DFT (r2SCAN) gives the (110) YB12 surface [Fm-3m] (terminated by 5 B, with 5 B beneath and, on the other side, YB2-terminated, with 5 B beneath) an avg. surface energy γs of 2.98 J m⁻² and a mean surface stress (fxx + fyy)/2 (tension positive) of 1.9 N/m.

DFT (r2SCAN) gives the (101) Sr3TiRuO7 surface [I4mm] (O-terminated, with Sr, O and TiO beneath and, on the other side, Sr-terminated, with O, Sr, O and RuO beneath) an avg. surface energy γs of 1.28 J m⁻² and a mean surface stress (fxx + fyy)/2 (tension positive) of 1.5 N/m.

DFT (r2SCAN) gives the (11-20) SrGe7P12 surface [R-3] (Ge-terminated, with P beneath and, on the other side, P-terminated, with P and SrGe beneath) an avg. surface energy γs of 0.68 J m⁻², an E_CBM − ESS (lowest unoccupied surface state) of 0.58 eV and a mean surface stress (fxx + fyy)/2 (tension positive) of 1.0 N/m.

DFT (r2SCAN) gives the (01-12) surface of Sr3Fe2RuO9 [P-3m1] (ending in half a plane of O over SrRu0.5O (out of SrRuO), half a plane of O and SrFeO and, on the other side, ending in half a plane of O over 0.5 Ru (out of SrRuO), half a plane of O and SrFeO) an avg. surface energy γs of 1.16 J m⁻² and a mean surface stress (fxx + fyy)/2 (tension positive) of 1.0 N/m.